Meep, on r2SCAN with the gap of HSE06 run on zinc-blende indium monoarsenide (space group F-43m) finished: wire grid's extinction ratio at 365 nm = 22.9 dB, wire grid's transmittance at 365 nm = 68 %